| formula | space group | functional | computed band gap E_g [eV] |
|---|---|---|---|
| C₁₉H₁₇NS₂ | P-1 | HSE | 4.03 |
| O₂Bi₂F₆ | Cmce | HSE | 3.86 |